Calculated properties

Compound & Space group & Method & Remark & Net moment [μB/formula unit] \\
\hline
MnS2 (manganese sulfide) & Pa-3 & LAK & other calculations of this phase find no net moment & 5.00 \\